First-principles data

Formula; Symmetry; Method; Result
Pb2Cd2SnSe5; C2/m; PBEsol; volume of the unit cell (20 atoms) 510.6 Å³
Ca2Pd3Ag; R-3m; PBEsol; "cell volume V (hexagonal axes) 340.9 Å³; number of formula units Z 3"
Sr4SbTe2Cl; I4/mmm; PBEsol; cell volume V (Z = 2) 558.3 Å³
Ca3MgO4; Cmmm; PBEsol; "cell volume (16 atoms) 201.7 Å³; volume per atom 12.60 Å³"
Ba6AuZn2; C2/m; r2SCAN; "unit cell volume 6384 Å³; number of atoms in the cell 144"
TlAlF4; Cmcm; HSE06; "cell volume 366.7 Å³; number of atoms in the cell 24"
body-centered tetragonal Sn; I4/mmm; SCAN; "volume of the conventional unit cell 53.89 Å³; number of atoms in the cell 2"
BI3; P63/m; r²SCAN+D3(BJ); "unit cell volume (8 atoms) 312.9 Å³; volume per atom 39.11 Å³"